r2SCAN+rVV10 predicts that C4H6O2S4 [P-1] has a C 2p electron count per atom (filled states) of 2.7, a centre of gravity of the occupied C 2p states with respect to the top of the valence band of -5.03 eV, a H 1s electron count per atom (filled states) of 0.7, a centre of gravity of the occupied H 1s states with respect to the top of the valence band of -5.62 eV, an O 2p electron count per atom (filled states) of 4.5 and a centre of gravity of the occupied O 2p states with respect to the top of the valence band of -3.81 eV.
r2SCAN gives Lu4Al2O9 [P21/c] an O 2p electron count per atom (filled states) of 5.0 and a centre of gravity of the occupied O 2p states with respect to the top of the valence band of -2.01 eV.
r2SCAN+U predicts that Mn$_3$TiP$_6$Te$_2$O$_{24}$ [R3] has a Mn 3d electron count per atom (filled states) of 5.1, a centre of gravity of the occupied Mn 3d states with respect to the top of the valence band of -1.85 eV, a Ti 3d electron count per atom (filled states) of 1.9, a centre of gravity of the occupied Ti 3d states with respect to the top of the valence band of -5.12 eV, a P 3p electron count per atom (filled states) of 1.0 and a centre of gravity of the occupied P 3p states with respect to the top of the valence band of -5.99 eV.
r2SCAN gives Li$_3$Ir$_2$H$_9$ [P6$_3$/mmc] an Ir 5d electron count per atom (filled states) of 8.1, a centre of gravity of the occupied Ir 5d states with respect to the top of the valence band of -2.02 eV, a H 1s electron count per atom (filled states) of 1.2 and a centre of gravity of the occupied H 1s states with respect to the top of the valence band of -3.56 eV.
r2SCAN gives ordered Ba$_{0.5}$Ca$_{0.5}$F$_2$ [P4/mmm] a Ba 5p electron count per atom (filled states) of 5.9, a centre of gravity of the occupied Ba 5p states with respect to the top of the valence band of -8.21 eV, a F 2p electron count per atom (filled states) of 5.8 and a centre of gravity of the occupied F 2p states with respect to the top of the valence band of -1.03 eV.
r2SCAN+U gives La2MgNiO6 [R-3] a La 5d electron count per atom (filled states) of 1.1, a centre of gravity of the occupied La 5d states with respect to the top of the valence band of -2.33 eV, a La 4f electron count per atom (filled states) of 0.2, a centre of gravity of the occupied La 4f states with respect to the top of the valence band of -1.47 eV, a Ni 3d electron count per atom (filled states) of 7.9 and a centre of gravity of the occupied Ni 3d states with respect to the top of the valence band of -3.72 eV.
r2SCAN+rVV10 gives C$_{15}$H$_{19}$CoO [P$\bar{1}$] an O 2p electron count per atom (filled states) of 4.6 and a centre of gravity of the occupied O 2p states with respect to the top of the valence band of -3.72 eV.
r2SCAN predicts that ZrNi$_6$Ga [P4/mmm] has a Zr 4d electron count per atom (filled states) of 3.3, a centre of gravity of the occupied Zr 4d states with respect to the Fermi energy of -3.08 eV, a Ni 3d electron count per atom (filled states) of 8.9, a centre of gravity of the occupied Ni 3d states with respect to the Fermi energy of -1.91 eV, a Ga 4s electron count per atom (filled states) of 1.3 and a centre of gravity of the occupied Ga 4s states with respect to the Fermi energy of -7.53 eV.
r2SCAN+rVV10 predicts that C6H8GdNO9S [P-1] has a N 2p electron count per atom (filled states) of 3.7, a centre of gravity of the occupied N 2p states with respect to the top of the valence band of -6.37 eV, a H 1s electron count per atom (filled states) of 0.5, a centre of gravity of the occupied H 1s states with respect to the top of the valence band of -6.42 eV, a Gd 5d electron count per atom (filled states) of 1.1 and a centre of gravity of the occupied Gd 5d states with respect to the top of the valence band of -4.30 eV.
r2SCAN predicts that BiScO$_3$ [R3c] has a Bi 6s electron count per atom (filled states) of 1.7, a centre of gravity of the occupied Bi 6s states with respect to the top of the valence band of -8.04 eV, a Bi 6p electron count per atom (filled states) of 1.3, a centre of gravity of the occupied Bi 6p states with respect to the top of the valence band of -3.37 eV, a Sc 3d electron count per atom (filled states) of 1.2 and a centre of gravity of the occupied Sc 3d states with respect to the top of the valence band of -2.69 eV.
r2SCAN predicts that KLiP2O6 [P21/c] has a K 3p electron count per atom (filled states) of 6.0, a centre of gravity of the occupied K 3p states with respect to the top of the valence band of -10.75 eV, a P 3p electron count per atom (filled states) of 1.2, a centre of gravity of the occupied P 3p states with respect to the top of the valence band of -5.33 eV, an O 2p electron count per atom (filled states) of 5.0 and a centre of gravity of the occupied O 2p states with respect to the top of the valence band of -2.61 eV.